Calculated properties

| compound | symmetry | functional | m<sub>e</sub>* [mₑ] |
|---|---|---|---|
| Pb<sub>5</sub>MgSeTe<sub>5</sub> | P3m1 | DFT-HSE06 | 0.22 |
| Al<sub>2</sub>SiTe | I-42d | r²SCAN+rVV10 | 0.40 |